{"compound": "LaPt3Au2", "space_group": "P6/mmm", "method": "DFT-r2SCAN", "bandwidth of hyperbolic dispersion [eV]": 0.00, "avg. Im ε_inter for λ from 800 to 2500 nm": 36}
{"compound": "Ca3Ag4Au4 intermetallic", "space_group": "#71", "method": "DFT-r2SCAN", "bandwidth of hyperbolic dispersion [eV]": 0.00, "avg. Im ε_inter for λ from 800 to 2500 nm": 37}